compound	symmetry	functional	result
CsMnNpS3	P21/m	r²SCAN+rVV10	average QTAIM atomic volume of Cs 37.3 Å^3; average QTAIM atomic volume of Mn 13.1 Å^3; average QTAIM atomic volume of Np 21.0 Å^3; average QTAIM atomic volume of S 32.4 Å^3
tetragonal La₂NiIn₈	P4/mmm	DFT (r2SCAN)	average QTAIM atomic volume of La 23.2 Å^3; average QTAIM atomic volume of Ni 16.8 Å^3; average QTAIM atomic volume of In 26.3 Å^3
Au6ZnBi	P4/mmm	DFT (r2SCAN)	average QTAIM atomic volume of Au 19.5 Å^3; average QTAIM atomic volume of Zn 11.6 Å^3; average QTAIM atomic volume of Bi 20.7 Å^3
stoiberite (Cu₅V₂O₁₀)	-	DFT (r2SCAN)	average QTAIM atomic volume of Cu 10.2 Å^3; average QTAIM atomic volume of V 7.5 Å^3; average QTAIM atomic volume of O 13.3 Å^3
cubic ZrCoPdZn	F4̄3m	DFT (r2SCAN)	average QTAIM atomic volume of Zr 13.1 Å^3; average QTAIM atomic volume of Co 15.1 Å^3; average QTAIM atomic volume of Pd 19.5 Å^3; average QTAIM atomic volume of Zn 13.5 Å^3
orthorhombic PrMgRh	Pnma	DFT (r2SCAN)	average QTAIM atomic volume of Pr 22.3 Å^3; average QTAIM atomic volume of Mg 7.7 Å^3; average QTAIM atomic volume of Rh 36.4 Å^3
tetragonal WPt₆Cu	P4/mmm	DFT (r2SCAN)	average QTAIM atomic volume of W 12.3 Å^3; average QTAIM atomic volume of Pt 16.0 Å^3; average QTAIM atomic volume of Cu 10.4 Å^3
monoclinic Cs₂MnP₂Se₆	P2₁/c	r²SCAN+rVV10	average QTAIM atomic volume of Cs 37.9 Å^3; average QTAIM atomic volume of Mn 12.9 Å^3; average QTAIM atomic volume of P 14.2 Å^3; average QTAIM atomic volume of Se 35.1 Å^3
tetragonal Tb₂Mn₃Si₅	P4/mnc	DFT (r2SCAN)	average QTAIM atomic volume of Tb 15.9 Å^3; average QTAIM atomic volume of Mn 12.4 Å^3; average QTAIM atomic volume of Si 17.4 Å^3
monoclinic C₁₆H₁₈O₃	P2₁	r²SCAN+rVV10	average QTAIM atomic volume of C 9.2 Å^3; average QTAIM atomic volume of H 6.3 Å^3; average QTAIM atomic volume of O 15.5 Å^3
rhombohedral PtAg₄	R3̄m	DFT (r2SCAN)	average QTAIM atomic volume of Pt 17.8 Å^3; average QTAIM atomic volume of Ag 16.4 Å^3
Sr2Au4Al3Ge	P-4m2	DFT (r2SCAN)	average QTAIM atomic volume of Sr 18.6 Å^3; average QTAIM atomic volume of Au 31.4 Å^3; average QTAIM atomic volume of Al 10.1 Å^3; average QTAIM atomic volume of Ge 19.7 Å^3
orthorhombic Hf₃FeB₇	Cmcm	DFT (r2SCAN)	average QTAIM atomic volume of Hf 11.9 Å^3; average QTAIM atomic volume of Fe 9.1 Å^3; average QTAIM atomic volume of B 8.8 Å^3
HfTa2Mn9	R-3m	DFT (r2SCAN)	average QTAIM atomic volume of Hf 15.2 Å^3; average QTAIM atomic volume of Ta 16.9 Å^3; average QTAIM atomic volume of Mn 13.8 Å^3
hexagonal Sr₂PtAuP₂	P6̄m2	DFT (r2SCAN)	average QTAIM atomic volume of Sr 18.2 Å^3; average QTAIM atomic volume of Pt 26.3 Å^3; average QTAIM atomic volume of Au 26.1 Å^3; average QTAIM atomic volume of P 23.2 Å^3
Hf4RhAg	P4/mmm	DFT (r2SCAN)	average QTAIM atomic volume of Hf 18.0 Å^3; average QTAIM atomic volume of Rh 22.1 Å^3; average QTAIM atomic volume of Ag 23.2 Å^3